Calculated properties

1. Mn3Na2SiO6 [P31m, trigonal]: HSE06 net magnetic moment 0.00 μB per formula unit
2. CoAlB3O7(OH) [Fmm2]: r²SCAN net magnetic moment 0.00 μB per formula unit
3. L10 PtNi [P4/mmm, tetragonal]: r²SCAN net magnetic moment 1.30 μB per formula unit
4. scandium oxide Sc2O [I41/amd, tetragonal]: r²SCAN net magnetic moment 0.00 μB per formula unit
5. manganese zirconium tin oxide MnZrSnO6 [P42nm, tetragonal]: r2SCAN+U net magnetic moment 0.00 μB per formula unit
6. Cu2SiO3 [Cmc21]: r²SCAN net magnetic moment 0.00 μB per formula unit
7. Ge2ON2 [Cmc21, orthorhombic]: HSE06 net magnetic moment 0.00 μB per formula unit
8. TaMo2Ga [P4/nmm]: PBEsol net magnetic moment 0.00 μB per formula unit
9. Mg(BF4)2 [R-3]: r²SCAN net magnetic moment 0.00 μB per formula unit
10. strontium nickel arsenide Sr2Ni12As7 [P-6, hexagonal]: r²SCAN net magnetic moment 0.00 μB per formula unit
11. lanthanum telluride La5Te7 [C2/m, monoclinic]: r2SCAN+rVV10 net magnetic moment 0.00 μB per formula unit
12. Cr-Ru-Rh compound CrRu2Rh2 [R-3m, rhombohedral]: r²SCAN net magnetic moment 0.00 μB per formula unit
13. Sc-Cr-Re compound Sc2CrRe3 [R-3m, rhombohedral]: r²SCAN net magnetic moment 0.00 μB per formula unit
14. strontium magnesium silicide SrMgSi [P4/nmm, tetragonal]: LDA net magnetic moment 0.00 μB per formula unit
15. calcium magnesium aluminum telluride Ca3Mg3Al10Te20 [R3, rhombohedral]: r²SCAN net magnetic moment 0.00 μB per formula unit
16. sodium calcium iridium oxide NaCaIr2O6 [Pmmn, orthorhombic]: r²SCAN (remark: the magnetic order is undecided) net magnetic moment 2.44 μB per formula unit
17. cobalt iron ruthenium sulfide Co2FeRuS5 [I-4, tetragonal]: r2SCAN+rVV10 net magnetic moment 0.78 μB per formula unit
18. Al3SbTe6 [P-31c, trigonal]: r²SCAN net magnetic moment 0.00 μB per formula unit
19. Hf4Nb6CdSn4C8 [P2/m]: r²SCAN net magnetic moment 0.00 μB per formula unit
20. Fe-Ru-Ir compound Fe5RuIr6 [Immm, orthorhombic]: r²SCAN net magnetic moment 1.70 μB per formula unit
21. chromium niobium telluride CrNbTe4 [P2/m, monoclinic]: LDA (remark: other calculations of this phase find no net moment) net magnetic moment 2.19 μB per formula unit
22. KMnAlO4 [P2/m]: r2SCAN+U net magnetic moment 0.00 μB per formula unit
23. NaCu(SO4)2 [C2/m]: r²SCAN net magnetic moment 0.00 μB per formula unit
24. Ge3N4 (germanium nitride) [I-42m, tetragonal]: r²SCAN net magnetic moment 0.00 μB per formula unit
25. InPS4 [I-4, tetragonal]: B3LYP net magnetic moment 0.00 μB per formula unit
26. Al4Ga3AgTl2S12 [P1, triclinic]: r²SCAN net magnetic moment 0.00 μB per formula unit
27. Ti-Co-Al compound TiCo6Al5 [Cmmm, orthorhombic]: r²SCAN net magnetic moment 0.00 μB per formula unit
28. iron aluminum gallium silicide Fe6AlGaSi4 [P6/mmm, hexagonal]: HSE06 (remark: another spin order may be lower) net magnetic moment 12.2 μB per formula unit
29. Ba6P2SBr2 [C2/m, monoclinic]: r2SCAN+rVV10 net magnetic moment 0.90 μB per formula unit
30. orthorhombic copper germanate: MS0 (remark: not the ground state) net magnetic moment 1.0 μB per formula unit
31. Fe-Pd compound Fe5Pd [P4/nmm, tetragonal]: r²SCAN (remark: the magnetic order is undecided) net magnetic moment 0.00 μB per formula unit
32. HgLiB3O6 [P21, monoclinic]: HSE06 net magnetic moment 0.00 μB per formula unit